Al3NP2 (P3m1, #156) was studied in PBEsol+D3(BJ), where its unit cell volume equals 99.88 Å³ and its number of formula units Z equals 1. Within PBE, W2Nb (Fmmm, #69) is found to have a volume of the conventional unit cell (12 atoms) of 200.1 Å³. Within PBEsol, Al2CuNi3 (P3m1, #156) is found to have a volume of the unit cell of 70.70 Å³, a number of atoms in the cell of 6 and a volume per atom of 11.78 Å³. Within r2SCAN, Mg2Ge2SeS2Te3 (Cm, #8) is found to have a volume of the unit cell of 544.4 Å³, a number of formula units Z of 2 and a volume per atom of 27.22 Å³. Ru18Fe2Ti9B8 (P4/mbm, #127) was studied in r2SCAN, where its volume of the conventional unit cell (Z = 2) equals 913.9 Å³. Within revPBE, cubic Laves phase Ir2Gd is found to have a cell volume V (Z = 8) of 445.9 Å³. PtSc6Te2 (P-62m, #189) was studied in PET-MAD-S 1.6 (machine-learned potential), where its unit cell volume equals 199.8 Å³ and its number of formula units Z equals 1. Within BEEF-vdW, ZrNb3S8 (P-3m1) is found to have a unit cell volume of 261.2 Å³ and a number of atoms in the cell of 12. Ba2NaOsO6 (Fm-3m) was studied in r2SCAN, where its unit-cell volume (Z = 4) equals 567.3 Å³ and its volume per atom equals 14.18 Å³. Pb4Sn4S4TeSe3 (Cm) was studied in PBEsol, where its unit cell volume equals 844.2 Å³ and its number of formula units Z equals 2. Within r2SCAN+rVV10, YAsS (Cmce, #64) is found to have a unit cell volume of 494.4 Å³ and a number of formula units Z of 8. Cu4Si (I4/m) was studied in r2SCAN+D3(BJ)-ATM, where its cell volume V (Z = 2) equals 114.4 Å³. Within r2SCAN, CuPd3Ni4 (P4mm, #99) is found to have a volume of the conventional unit cell of 99.20 Å³ and a number of formula units Z of 1. Co5PtAl6 (Cmmm) was studied in EAM (force field), where its unit-cell volume equals 317.8 Å³ and its number of formula units Z equals 2. Within LDA, α-anhydrous magnesium chloride (R-3m, #166) is found to have a unit cell volume (hexagonal axes, Z = 3) of 187.1 Å³. Within r2SCAN+rVV10, C10H8N2O8 (P21/c, #14) is found to have a unit cell volume (56 atoms) of 513.5 Å³. SnCd3Se4 (I-42m, #121) was studied in r2SCAN, where its unit cell volume equals 496.5 Å³, its number of formula units Z equals 2 and its volume per atom equals 31.03 Å³. Mn2YbSb2 (P-3m1, #164) was studied in PBEsol (remark: doubtful), where its conventional cell volume equals 116.0 Å³ and its number of atoms in the cell equals 5. Within r2SCAN, Cs2SiH2F4 (C2/m) is found to have a unit cell volume of 309.4 Å³, a number of atoms in the cell of 18 and a volume per atom of 17.19 Å³. Pu3Si2 (P21/c, #14) was studied in r2SCAN, where its unit cell volume equals 470.2 Å³ and its number of atoms in the cell equals 20. MgRb2I4 (I4/mmm, #139) was studied in PET-OMAD-S (machine-learned potential), where its volume of the unit cell equals 592.9 Å³ and its number of atoms in the cell equals 14. Within r2SCAN+rVV10, Bi2Ni3S2 (Pmm2, #25) is found to have a conventional cell volume of 129.6 Å³ and a number of atoms in the cell of 7. AgCuBi (I4mm) was studied in HSE06, where its cell volume equals 120.9 Å³ and its number of atoms in the cell equals 6. Within PET-OMAD-S (machine-learned potential), AgPt2Ge (C2/m, #12) is found to have a volume of the unit cell (Z = 4) of 249.1 Å³. Cr4W5 (I4/mmm, #139) was studied in r2SCAN, where its cell volume V equals 251.9 Å³ and its number of formula units Z equals 2. Within PBEsol, Sc2InAlN4 (P2/m) is found to have a unit cell volume of 86.79 Å³ and a number of formula units Z of 1. delafossite CuScO2 (R-3m, #166) was studied in PBE+U, where its cell volume (hexagonal axes, 12 atoms) equals 157.4 Å³. Within PET-MAD-S 1.6 (machine-learned potential), WTaN2 (Cmc21, #36) is found to have a unit cell volume (Z = 4) of 167.0 Å³. Cu3RhH (Imma, #74) was studied in r2SCAN, where its cell volume V equals 205.4 Å³ and its number of formula units Z equals 4. AlZn2Si2N5 (P21, #4) was studied in PBE, where its conventional cell volume (Z = 2) equals 211.8 Å³. Ti4CuAg (Cmmm) was studied in HSE06, where its volume of the conventional unit cell equals 195.1 Å³ and its number of formula units Z equals 2. UCoSb2 (P4/nmm) was studied in LDA (remark: not the ground state; doubtful), where its unit-cell volume equals 157.8 Å³ and its number of atoms in the cell equals 8.